Calculated properties

When C6H7NO3 [#11] is calculated with r²SCAN+rVV10, the splitting of the top two valence bands is 0.60 eV. When Sr6N3H2Br [P-3m1] is calculated with DFT-r2SCAN, the splitting of the top two valence bands is 0.00 eV. We ran DFT-r2SCAN on YLiSiO4 [#14] and found that its splitting of the top two valence bands is 0.04 eV. When AuBiSeS [#160] is calculated with r²SCAN+rVV10, the splitting of the top two valence bands is 0.83 eV. When K3BiZn2O6 [C2/m] is calculated with DFT-r2SCAN, the splitting of the top two valence bands is 0.03 eV. When La2O5C [#63] is calculated with DFT-r2SCAN, the splitting of the top two valence bands is 0.00 eV. When Ca2AcPaSb4 [P2/m] is calculated with r²SCAN+rVV10, the splitting of the top two valence bands is 0.13 eV. When Cd2Cs3Cl4F3 [#44] is calculated with r²SCAN+rVV10, the splitting of the top two valence bands is 0.03 eV. When Cu3AgO2 [#166] is calculated with DFT-r2SCAN, the splitting of the top two valence bands is 0.00 eV. We ran r²SCAN+rVV10 on C5H13ClN2O [P21] and found that its splitting of the top two valence bands is 0.00 eV. When Zr(C2O4)(OH)2 [#15] is calculated with DFT-r2SCAN, the splitting of the top two valence bands is 0.11 eV. We ran r²SCAN+rVV10 on YRbCs2Br6 [#14] and found that its splitting of the top two valence bands is 0.00 eV.